Calculated properties

## Sc2Mg2Cu2AuZn in P-4m2, #115
r2SCAN meta-GGA results
per-atom electron population of the occupied Sc(3d) states: 2.2
Sc 3d-band center vs. EF (occupied states): -1.82 eV
per-atom electron population of the occupied Cu(3d) states: 9.8
Cu 3d-band center vs. EF (occupied states): -3.04 eV
per-atom electron population of the occupied Au(5d) states: 9.6
Au 5d-band center vs. EF (occupied states): -5.33 eV

## La4Y3MgTe8 in R-3m, #166
r2SCAN+rVV10 results
per-atom electron population of the occupied La(5d) states: 2.3
per-atom electron population of the occupied La(4f) states: 0.2
La 4f-band center vs. EF (occupied states): -2.06 eV
per-atom electron population of the occupied Y(4d) states: 2.2
per-atom electron population of the occupied Te(5s) states: 1.6
Te 5s-band center vs. EF (occupied states): -12.55 eV

## NiNb2Te2O10 in P-1, #2
r2SCAN+U results
per-atom electron population of the occupied Ni(3d) states: 8.2
centre of gravity of the occupied Ni 3d states with respect to the top of the valence band: -2.26 eV
per-atom electron population of the occupied Nb(4d) states: 2.5
centre of gravity of the occupied Nb 4d states with respect to the top of the valence band: -3.70 eV
per-atom electron population of the occupied Te(5s) states: 1.4
centre of gravity of the occupied Te 5s states with respect to the top of the valence band: -8.18 eV

## LaZnIn3 in I-4m2, #119
r2SCAN meta-GGA results
per-atom electron population of the occupied La(5d) states: 2.1
La 5d-band center vs. EF (occupied states): -2.26 eV
per-atom electron population of the occupied La(4f) states: 0.2
La 4f-band center vs. EF (occupied states): -1.25 eV
per-atom electron population of the occupied Zn(3d) states: 10
Zn 3d-band center vs. EF (occupied states): -7.82 eV

## CrSbS4 in C2/m, #12
r2SCAN+rVV10 results
per-atom electron population of the occupied Cr(3d) states: 4.7
centre of gravity of the occupied Cr 3d states with respect to the top of the valence band: -1.94 eV
per-atom electron population of the occupied Sb(5s) states: 1.4
centre of gravity of the occupied Sb 5s states with respect to the top of the valence band: -10.25 eV
per-atom electron population of the occupied Sb(5p) states: 2.4
per-atom electron population of the occupied S(3p) states: 4.5

## LuGa2 in Imma
r2SCAN meta-GGA results
per-atom electron population of the occupied Ga(4p) states: 2.2
Ga 4p-band center vs. EF (occupied states): -3.42 eV

## LaYCo2Ge4 in Amm2, #38
r2SCAN meta-GGA results
per-atom electron population of the occupied Co(3d) states: 8.0
Co 3d-band center vs. EF (occupied states): -1.62 eV
per-atom electron population of the occupied Ge(4s) states: 1.4
Ge 4s-band center vs. EF (occupied states): -8.91 eV
per-atom electron population of the occupied Ge(4p) states: 2.9
Ge 4p-band center vs. EF (occupied states): -3.23 eV

## YSe2 in P21/c
r2SCAN meta-GGA results
per-atom electron population of the occupied Y(4d) states: 1.8
per-atom electron population of the occupied Se(4p) states: 4.5
centre of gravity of the occupied Se 4p states with respect to the top of the valence band: -3.35 eV

## GaOCl in Pmmn, #59
r2SCAN+rVV10 results
per-atom electron population of the occupied Cl(3p) states: 5.3
centre of gravity of the occupied Cl 3p states with respect to the top of the valence band: -1.35 eV

## Ca2As in Fm-3m
r2SCAN+rVV10 results
per-atom electron population of the occupied As(4s) states: 1.8
As 4s-band center vs. EF (occupied states): -11.34 eV
per-atom electron population of the occupied As(4p) states: 4.9
As 4p-band center vs. EF (occupied states): -3.28 eV

## Ba2SbO4 in I4/mmm, #139
r2SCAN meta-GGA results
per-atom electron population of the occupied O(2p) states: 5.1
O 2p-band center vs. EF (occupied states): -4.65 eV

## Ca2Tl2N in P-3m1
r2SCAN meta-GGA results
per-atom electron population of the occupied Tl(6s) states: 1.6
Tl 6s-band center vs. EF (occupied states): -5.75 eV
per-atom electron population of the occupied Tl(6p) states: 1.8
Tl 6p-band center vs. EF (occupied states): -2.16 eV
per-atom electron population of the occupied N(2p) states: 4.9
N 2p-band center vs. EF (occupied states): -1.47 eV

## Ca3Rh8B6 in Fmmm
r2SCAN meta-GGA results
per-atom electron population of the occupied Rh(4d) states: 8.3
Rh 4d-band center vs. EF (occupied states): -3.20 eV
per-atom electron population of the occupied B(2p) states: 2.4
B 2p-band center vs. EF (occupied states): -4.06 eV

## osarsite (OsAsS)
r2SCAN meta-GGA results
per-atom electron population of the occupied Os(5d) states: 6.9
centre of gravity of the occupied Os 5d states with respect to the top of the valence band: -2.68 eV
per-atom electron population of the occupied As(4s) states: 1.7
centre of gravity of the occupied As 4s states with respect to the top of the valence band: -10.85 eV
per-atom electron population of the occupied As(4p) states: 3.3
centre of gravity of the occupied As 4p states with respect to the top of the valence band: -3.51 eV

## BaRhAsF in P4/nmm, #129
r2SCAN meta-GGA results
per-atom electron population of the occupied As(4p) states: 3.8
As 4p-band center vs. EF (occupied states): -4.06 eV
per-atom electron population of the occupied F(2p) states: 5.7
F 2p-band center vs. EF (occupied states): -6.54 eV

## RbNaMgP2O7 in Pna21, #33
r2SCAN meta-GGA results
per-atom electron population of the occupied Rb(4p) states: 6.0
centre of gravity of the occupied Rb 4p states with respect to the top of the valence band: -8.63 eV
per-atom electron population of the occupied P(3p) states: 1.1
centre of gravity of the occupied P 3p states with respect to the top of the valence band: -5.09 eV
per-atom electron population of the occupied O(2p) states: 5.1
centre of gravity of the occupied O 2p states with respect to the top of the valence band: -2.77 eV